Calculated properties

- fcc ruthenium (Ru): PBEsol+DMFT Sommerfeld parameter γ 3.143 mJ/(mol K²) [experimental value: Ru (P63/mmc): Sommerfeld coefficient 3 mJ/(mol K²)]
- NiGa(BO$_3$)$_2$ in P-1: r2SCAN+U 50 K vibrational entropy 3 J/(mol K), 100 K vibrational entropy 19 J/(mol K), 200 K vibrational entropy 71 J/(mol K), 298 K vibrational entropy 124 J/(mol K), 600 K vibrational entropy 252 J/(mol K), 1000 K vibrational entropy 365 J/(mol K)
- amorphous Fe$_{0.72}$B$_{0.19}$Ta$_{0.09}$ alloy: DFT (r2SCAN) (remark: a learned potential made the glass) vibrational entropy at 300 K 3.14 k_B per atom, E$_{ZPE}$ 46.9 meV per atom
- Ru4PtAl5 in P4/mmm: PBEsol+DMFT Sommerfeld parameter γ 18.66 mJ/(mol K²)
- Sr$_2$Mg$_5$Ag$_5$ in Pmmm: DFT (r2SCAN) convex hull distance ΔE$_{hull}$ 22 meV per atom, crystal binding energy relative to isolated atoms 2.41 eV atom⁻¹, electronic DOS g(E$_F$) 0.48 per eV per atom, bare electronic specific heat coefficient γ 13.6 mJ/(mol K²), theoretical density 4.92 g/cm³
- Li$_3$Mn$_3$VS$_8$ in R-3m: DFT (r2SCAN) convex hull distance ΔE$_{hull}$ 33 meV per atom, crystal binding energy relative to isolated atoms 3.96 eV atom⁻¹, electronic DOS g(E$_F$) 0.45 per eV per atom, bare electronic specific heat coefficient γ 15.8 mJ/(mol K²), theoretical density 3.20 g/cm³
- MoNbSe$_4$ in Pmma: PBEsol+DMFT Sommerfeld parameter γ 9.600 mJ/(mol K²)
- MnGaSi in I4/mmm: PBEsol+DMFT Sommerfeld parameter γ 6.051 mJ/(mol K²)
- Mg$_3$Ni$_2$Cu in Cmmm: DFT (r2SCAN) convex hull distance ΔE$_{hull}$ 67 meV per atom, crystal binding energy relative to isolated atoms 3.12 eV atom⁻¹, electronic DOS g(E$_F$) 0.45 per eV per atom, bare electronic specific heat coefficient γ 6.30 mJ/(mol K²), theoretical density 4.95 g/cm³
- MgFeIr$_6$ in P4/mmm: DFT (r2SCAN) convex hull distance ΔE$_{hull}$ 82 meV per atom, crystal binding energy relative to isolated atoms 6.26 eV atom⁻¹, electronic DOS g(E$_F$) 0.83 per eV per atom, bare electronic specific heat coefficient γ 15.68 mJ/(mol K²), theoretical density 18.13 g/cm³, ΔE$_f$ with SOC -0.122 eV atom⁻¹
- FeB (iron monoboride) in Cmcm: PBEsol+DMFT Sommerfeld parameter γ 22.88 mJ/(mol K²) [experimental value: FeB (Pnma): Sommerfeld coefficient 10.33 mJ/(mol K²)]
- Sc$_2$HfCo$_3$ in P-3m1: DFT (r2SCAN) convex hull distance ΔE$_{hull}$ 1 meV per atom, crystal binding energy relative to isolated atoms 5.12 eV atom⁻¹, electronic DOS g(E$_F$) 0.37 per eV per atom, bare electronic specific heat coefficient γ 5.28 mJ/(mol K²), theoretical density 7.92 g/cm³, ΔE$_f$ with SOC -0.362 eV atom⁻¹